BaAuScSe3 (P21/m)
functional: r²SCAN+rVV10 shifted to the HSE06 gap
b-axis refractive index at 589 nm: 3.12
RI at 589 nm (3° from the c axis): 3.15
refractive index at 589 nm nearly normal to the bc plane: 3.28

BaCaF7Mo (P2_1/c)
functional: r²SCAN+U shifted to the HSE06 gap
refractive index n at 32° from [100] (λ = 589 nm): 1.58
b-axis refractive index at 589 nm: 1.59
RI at 589 nm (33° from the c axis): 1.60

CaMnO4Si (Cmcm)
functional: r²SCAN+U shifted to the HSE06 gap
na(589 nm): 1.75
b-axis refractive index at 589 nm: 1.79
RI at 589 nm (along c): 1.77
experiment: CaMnO4Si (glaucochroite, Pnma): refractive index = 1.736 (at 589 nm, greatest principal value)

PdSnS4 (P2/m)
functional: r²SCAN+rVV10 shifted to the HSE06 gap
RI at 589 nm (37° from the c axis): 4.32
refractive index n at 37° from [100] (λ = 589 nm): 4.11
b-axis refractive index at 589 nm: 4.40

Sr4GaMoO8 (Cmmm)
functional: r²SCAN+U shifted to the HSE06 gap
na(589 nm): 2.18
b-axis refractive index at 589 nm: 2.12
RI at 589 nm (along c): 2.17

Br6K2SnTl2 (C2/m)
functional: r²SCAN+rVV10 shifted to the HSE06 gap
refractive index n at 32° from [100] (λ = 589 nm): 2.04
b-axis refractive index at 589 nm: 2.15
RI at 589 nm (52° from the c axis): 2.17

HfNa3S8Y3 (R-3m)
functional: r²SCAN shifted to the HSE06 gap
ordinary refractive index at 589 nm: 2.44
RI at 589 nm (along c): 2.24

Sr2CaIrO6 (P21/c)
functional: r²SCAN shifted to the HSE06 gap
refractive index n at 16° from [100] (λ = 589 nm): 2.64
b-axis refractive index at 589 nm: 2.69
RI at 589 nm (19° from the c axis): 2.88